First-principles data

| Compound | Space group | Method | Remark | Result |
|---|---|---|---|---|
| Ni3PF12 | Im-3m, #229 | r2SCAN | another spin order may be lower | magnetic moment 5.01 μB/formula unit |
| V2MoRu | Fm-3m, #225 | r2SCAN | - | net magnetisation 0.00 μB per formula unit |